First-principles data

Within DFT-r2SCAN, Ca₂Cu₇Ga₃ (P2/m, #10) is found to have a real relative permittivity (n² − k²) at 633 nm of -11 and an ε2 at 633 nm of 7.5.
Within r2SCAN+rVV10, a film of F4̄3m GaAs(110) on R3̄m CaCN₂(112̄0), coincidence cell 2 is found to have a work of interfacial separation of 0.796 J m⁻², a shortest film–substrate distance of 2.07 Å and an interfacial dipole energy of 1.99 eV.
Within r2SCAN+U, Zn₂NiF₆ (C2/m, #12) is found to have a largest sphere-integrated spin magnetic moment of 1.74 μB.
Within DFT-r2SCAN, Ag₂MnSnS₄ (I4̄2m, #121) (at T = 300 K) is found to have a frequency at which the normalised accumulated lattice thermal conductivity for 100 nm crystallites reaches 50% of 55 cm⁻¹ and a frequency at which the normalised accumulated lattice thermal conductivity for 100 nm crystallites reaches 90% of 147 cm⁻¹.
CaCdCu (P4/nmm, #129) was studied in MACE-MPA-0 (machine-learned potential), where its enthalpy of formation equals -0.2 eV atom⁻¹.
Within DFT-r2SCAN, La₂IrZn (P2₁/m, #11) is found to have a ρλ product along the least favorable axis of 19.9 ×10⁻¹⁶ Ω m².
ordered Mg₀.₂₅Zn₀.₇₅WO₄ (P2, #3) was studied in r2SCAN with spin–orbit coupling, where its spin splitting of the valence band equals 0.00 meV and its conduction-electron spin splitting equals 0.00 meV.
CrSnSe₃ (P2₁/m, #11) (at T = 300 K) was studied in r2SCAN+rVV10, where its median group velocity of heat-carrying phonons along the direction of highest thermal conductivity equals 1.7 km s⁻¹ and its median heat-carrier lifetime in the most thermally conductive direction equals 15 ps.
Within DFT-r2SCAN, TaRhSi (P2₁/m, #11) is found to have a ρλ product along the least favorable axis of 64.5 ×10⁻¹⁶ Ω m².
Ce2CmN3 (Immm) was studied in DFT-r2SCAN, where its Bader volume averaged over Ce sites equals 17.9 Å³, its ⟨V_Bader⟩(Cm) equals 18.2 Å³ and its Bader volume averaged over N sites equals 14.5 Å³.
PdNF (P1̄, #2) was studied in r2SCAN+rVV10, where its elastic constant C44 equals 48.0 GPa, its elastic constant C55 equals 9.0 GPa, its elastic constant C66 equals 18.7 GPa, its elastic constant C14 equals 0.6 GPa, its elastic constant C15 equals 2.6 GPa and its elastic constant C16 equals -11.2 GPa.
Within DFT-r2SCAN, Mg₂Pt₃O₈ (C2/m, #12) is found to have a magnesium electric field gradient (Vzz) of 0.48 ×10²¹ V/m², an asymmetry parameter η of the Mg EFG tensor of 0.60, an abs(CQ) for Mg of 2.33 MHz and a highest pure quadrupole resonance frequency of magnesium of 0.658 MHz.
Ni8Ge2B3 (Pmmn) was studied in DFT-r2SCAN (remark: metallic, and in good metals electrons carry most of the heat), where its κe at 300 K (Wiedemann–Franz, PBEsol) equals 33 W m-1 K-1, its Pugh's ratio B/G equals 2.38, its speed of longitudinal sound waves equals 6.35 km s⁻¹, its transverse wave speed cT equals 3.30 km s⁻¹, its average sound velocity equals 3.69 km s⁻¹, its Debye temperature (ΘD) equals 513 K and its minimum lattice thermal conductivity κ_min equals 1.6 W m-1 K-1.
The (112) surface of ZnSO4 (Cmcm) (ending in O over O) was studied in DFT-r2SCAN, where its surface energy σ equals 0.5 J m⁻².
Within DFT-r2SCAN, Hf₂V₃Mn (R3̄m, #166) is found to have a plasma frequency ωp of 2.99 eV, a √⟨v_F²⟩ of 2.51 ×10⁵ m/s, a figure of merit ρ0λ of 16.1 ×10⁻¹⁶ Ω m², a ħω_p,min of 2.93 eV, a largest intraband plasma frequency of 3.02 eV and a resistivity × MFP along the best axis of 15.9 ×10⁻¹⁶ Ω m².
Ba₂NiIr₃O₁₂ (C2/m, #12) was studied in r2SCAN+U, where its total magnetic moment per atom equals 0.0 μ_B/atom.
Within r2SCAN+U, FeCO₃ (C2/c, #15) is found to have an electron DOS effective mass of 6.0 m₀, an effective conduction band density of states (300 K) of 3.7e+20 cm⁻³, an E(next same-spin CB) − E(lowest CB) of 0.00 eV, a hole effective mass mh* of 20 m₀, a hole density-of-states effective mass of 14 m₀ and an effective density of states for holes at T = 300 K of 1.2e+21 cm⁻³.
Within DFT-r2SCAN, CaYMg14 (P-6m2) is found to have a mean Bader charge on calcium atoms of 1.15 e.
Ba2CaFeO6 (Fm-3m) was studied in r2SCAN+U, where its mean on-site force constant Φii of Ba equals 74 N/m, its mean on-site force constant Φii of Ca equals 151 N/m, its mean on-site force constant Φii of Fe equals 310 N/m and its mean on-site force constant Φii of O equals 139 N/m.
CaB₅O₇F₃ (Cmc2₁, #36) was studied in DFT-r2SCAN, where its shortest B–O bond length equals 1.36 Å, its shortest B–F bond length equals 1.43 Å and its shortest Ca–F bond length equals 2.28 Å.
Within DFT-r2SCAN, Co4MnSe8 (F-43m) (at 600 K) is found to have a 100 × F_cubic/F_harmonic at classical thermal displacements of 26, a percent 4-phonon contribution to τ⁻¹ of heat-carrying phonons of 9 and a tunnelling contribution as a percentage of thermal conductivity of 4.
C₁₂H₂₁NO (P2₁, #4) was studied in r2SCAN+rVV10, where its convex hull distance ΔE_hull equals 119 meV/atom, its energy of cohesion equals 4.43 eV atom⁻¹ and its density equals 1.22 g/cm^3.
weberite-type Ca₂Sb₂O₇ was studied in DFT-HSE06, where its highest principal lattice thermal conductivity at 300 K from the Peierls–Boltzmann equation with the HSE06 hybrid functional equals 3.28 W m-1 K-1.
PbC₂O₄·2H₂O (Pnma, #62) was studied in r2SCAN+rVV10, where its shortest H–O bond length equals 0.97 Å, its shortest C–O bond length equals 1.25 Å and its shortest Pb–O bond length equals 2.49 Å.
Br on Se's site in 2H-MoSe2 (P63/mmc) was studied in DFT-HSE06, where its (+1/0) thermodynamic transition level above the valence band edge equals 0.96 eV, its donor ionization energy (+1/0) equals 0.45 eV, its acceptor ionization energy (0/-1) equals 1.40 eV and its (0/-1) thermodynamic transition level below the conduction band edge equals 0.02 eV.
GaSb/In0.3125Al0.6875As0.6875Sb0.3125 on GaSb(001) was studied in HSE06 with spin–orbit coupling, where its conduction band step from GaSb to In₀.₃₁₂₅Al₀.₆₈₇₅As₀.₆₈₇₅Sb₀.₃₁₂₅ equals 0.0333 eV, its valence band step from In₀.₃₁₂₅Al₀.₆₈₇₅As₀.₆₈₇₅Sb₀.₃₁₂₅ to GaSb equals 0.543 eV, its calculated energy gap of GaSb equals 0.589 eV and its calculated energy gap of In₀.₃₁₂₅Al₀.₆₈₇₅As₀.₆₈₇₅Sb₀.₃₁₂₅ equals 1.17 eV.
Within DFT-r2SCAN, Hf₄AlGe (I422, #97) is found to have a real relative permittivity (n² − k²) at 633 nm of 4.5 and an ε2 at 633 nm of 15.
F-43m ZnTe(110) on P-3m1 SrMg2Bi2(0001) was studied in r2SCAN+rVV10 with HSE06 band edges, where its valence band step from SrMg₂Bi₂ to ZnTe equals -1.02 eV and its conduction band step from SrMg₂Bi₂ to ZnTe equals 0.452 eV.
Zn₂Sn₂PBi₃ (C2, #5) was studied in PET-OMAD-S (machine-learned potential), where its volume equals 30 Å³/atom.
A statistically disordered mixed crystal of Au₀.₂₃₈Pt₀.₇₆₂Al₂ (Fm3̄m, #225) was studied in DFT-r2SCAN, where its mean nearest-neighbor Au–Al bond distance equals 2.61 Å and its mean nearest-neighbor Pt–Al bond distance equals 2.55 Å.
Yb₃Si₅ (P6̄2m, #189) was studied in DFT-r2SCAN, where its modulus of elasticity in shear equals 51.4 GPa, its elastic modulus equals 114 GPa, its Poisson's ratio equals 0.11, its density equals 6.93 g/cm^3, its K equals 43.2 GPa and its universal anisotropy equals 1.2.
BaLa₄Si₃O₁₃ (P6₃, #173) was studied in DFT-HSE06, where its calculated lowest direct bandgap equals 6.46 eV and its calculated fundamental gap including spin–orbit effects equals 6.43 eV.